Calculated properties

rhombohedral Al2(CN2)3 (R-3c, rhombohedral), substitutional O on the N site
functional: r2SCAN with HSE06 band edges
remark: further charges may be stable
(+1/0) level relative to the valence band maximum: 2.85 eV
(+1/0) level's depth below the conduction band minimum: 1.32 eV
(0/−1) level relative to the valence band maximum: 2.95 eV
(0/−1) level's depth below the conduction band minimum: 1.22 eV